Task: estimate the r²SCAN+rVV10 result for SrZrTe4 [Cmcm].
Answer: V_zz at the Sr nucleus 3.74 ×10²¹ V/m², Sr quadrupolar asymmetry parameter η_Q 0.19, Sr quadrupolar coupling magnitude 27.6 MHz, highest zero-field quadrupole resonance frequency of the Sr nuclei 4.58 MHz, V_zz at the Zr nucleus -4.05 ×10²¹ V/m² and Zr quadrupolar asymmetry parameter η_Q 0.12

Task: estimate the r2SCAN result for monoclinic AgCr2S4 [C2/m, no. 12].
Answer: V_zz at the Ag nucleus -2.44 ×10²¹ V/m², Ag quadrupolar asymmetry parameter η_Q 0.87, V_zz at the Cr nucleus -0.82 ×10²¹ V/m², Cr quadrupolar asymmetry parameter η_Q 0.41, Cr quadrupolar coupling magnitude 2.98 MHz and highest zero-field quadrupole resonance frequency of the Cr nuclei 1.53 MHz

Task: estimate the r2SCAN result for rhombohedral Sr2Pt6BP [R-3m, no. 166].
Answer: V_zz at the Sr nucleus -0.35 ×10²¹ V/m², Sr quadrupolar asymmetry parameter η_Q 0.00, Sr quadrupolar coupling magnitude 2.62 MHz, highest zero-field quadrupole resonance frequency of the Sr nuclei 0.436 MHz, V_zz at the B nucleus 0.20 ×10²¹ V/m² and B quadrupolar asymmetry parameter η_Q 0.00

Q: What does r2SCAN give for orthorhombic Ta2NiB3 [Fmmm, no. 69]?
A: The V_zz at the Ni nucleus is -2.15 ×10²¹ V/m², the Ni quadrupolar asymmetry parameter η_Q is 0.73, the Ni quadrupolar coupling magnitude is 8.41 MHz and the highest zero-field quadrupole resonance frequency of the Ni nuclei is 4.56 MHz.

Q: What does r2SCAN give for K2NiF4-type Ba2RuO4 [I4/mmm]?
A: The V_zz at the Ba nucleus is -0.42 ×10²¹ V/m², the Ba quadrupolar asymmetry parameter η_Q is 0.00, the Ba quadrupolar coupling magnitude is 2.42 MHz, the highest zero-field quadrupole resonance frequency of the Ba nuclei is 1.21 MHz, the V_zz at the Ru nucleus is -6.10 ×10²¹ V/m² and the Ru quadrupolar asymmetry parameter η_Q is 0.00.

Q: What does r2SCAN give for Ni14GaSn [P4/mmm]?
A: The V_zz at the Ga nucleus is -0.61 ×10²¹ V/m², the Ga quadrupolar asymmetry parameter η_Q is 0.00, the Ga quadrupolar coupling magnitude is 2.50 MHz, the highest zero-field quadrupole resonance frequency of the Ga nuclei is 1.25 MHz, the V_zz at the Sn nucleus is 2.09 ×10²¹ V/m² and the Sn quadrupolar asymmetry parameter η_Q is 0.00.

Q: What does r2SCAN give for rhombohedral SrCa3Zn8 [R3m, no. 160]?
A: The V_zz at the Sr nucleus is -0.30 ×10²¹ V/m², the Sr quadrupolar asymmetry parameter η_Q is 0.00, the Sr quadrupolar coupling magnitude is 2.24 MHz and the highest zero-field quadrupole resonance frequency of the Sr nuclei is 0.374 MHz.

Q: What does r2SCAN give for orthorhombic CuMgScSe3 [Cmcm, no. 63]?
A: The V_zz at the Cu nucleus is 1.68 ×10²¹ V/m², the Cu quadrupolar asymmetry parameter η_Q is 0.33, the Cu quadrupolar coupling magnitude is 8.96 MHz, the highest zero-field quadrupole resonance frequency of the Cu nuclei is 4.56 MHz, the V_zz at the Mg nucleus is -0.61 ×10²¹ V/m² and the Mg quadrupolar asymmetry parameter η_Q is 0.73.

Q: What does r²SCAN+U give for rhombohedral MgCoMn3O8 [R-3m, no. 166]?
A: The V_zz at the Mg nucleus is 0.66 ×10²¹ V/m², the Mg quadrupolar asymmetry parameter η_Q is 0.03, the Mg quadrupolar coupling magnitude is 3.16 MHz, the highest zero-field quadrupole resonance frequency of the Mg nuclei is 0.947 MHz, the V_zz at the Co nucleus is 9.83 ×10²¹ V/m² and the Co quadrupolar asymmetry parameter η_Q is 0.82.

Q: What does r2SCAN give for tetragonal KCu2Se2 [I4/mmm, no. 139]?
A: The V_zz at the K nucleus is -0.55 ×10²¹ V/m², the K quadrupolar asymmetry parameter η_Q is 0.00, the K quadrupolar coupling magnitude is 0.805 MHz, the highest zero-field quadrupole resonance frequency of the K nuclei is 0.402 MHz, the V_zz at the Cu nucleus is 2.28 ×10²¹ V/m² and the Cu quadrupolar asymmetry parameter η_Q is 0.00.

Q: What does r2SCAN give for monoclinic Ti4Cr2C3As3 [C2/c, no. 15]?
A: The V_zz at the Cr nucleus is 0.83 ×10²¹ V/m², the Cr quadrupolar asymmetry parameter η_Q is 0.39, the Cr quadrupolar coupling magnitude is 3.00 MHz and the highest zero-field quadrupole resonance frequency of the Cr nuclei is 1.54 MHz.

Task: estimate the r²SCAN+U result for tetragonal CaMg30CrO32 [P4/mmm, no. 123].
Answer: V_zz at the Ca nucleus 0.42 ×10²¹ V/m², Ca quadrupolar asymmetry parameter η_Q 0.00, Ca quadrupolar coupling magnitude 0.410 MHz, highest zero-field quadrupole resonance frequency of the Ca nuclei 0.088 MHz, V_zz at the Cr nucleus -9.51 ×10²¹ V/m² and Cr quadrupolar asymmetry parameter η_Q 0.00

Task: estimate the r2SCAN result for Hf3AgC [Cmcm].
Answer: V_zz at the Ag nucleus 9.85 ×10²¹ V/m², Ag quadrupolar asymmetry parameter η_Q 0.46, V_zz at the C nucleus 0.32 ×10²¹ V/m² and C quadrupolar asymmetry parameter η_Q 0.02

Q: What does r²SCAN+rVV10 give for CsK2BS3 [Pmmn]?
A: The V_zz at the Cs nucleus is -9.69 ×10²¹ V/m², the Cs quadrupolar asymmetry parameter η_Q is 0.24, the Cs quadrupolar coupling magnitude is 0.803 MHz, the highest zero-field quadrupole resonance frequency of the Cs nuclei is 0.171 MHz, the V_zz at the K nucleus is 1.98 ×10²¹ V/m² and the K quadrupolar asymmetry parameter η_Q is 0.30.

Task: estimate the r2SCAN result for MgZrO3 [R-3].
Answer: V_zz at the Mg nucleus 0.51 ×10²¹ V/m², Mg quadrupolar asymmetry parameter η_Q 0.00, Mg quadrupolar coupling magnitude 2.43 MHz, highest zero-field quadrupole resonance frequency of the Mg nuclei 0.729 MHz, V_zz at the Zr nucleus 7.85 ×10²¹ V/m² and Zr quadrupolar asymmetry parameter η_Q 0.00

Q: What does r2SCAN give for monoclinic Ca3Co2Ga3 [C2/m, no. 12]?
A: The V_zz at the Co nucleus is -2.25 ×10²¹ V/m², the Co quadrupolar asymmetry parameter η_Q is 0.11, the Co quadrupolar coupling magnitude is 22.8 MHz and the highest zero-field quadrupole resonance frequency of the Co nuclei is 4.89 MHz.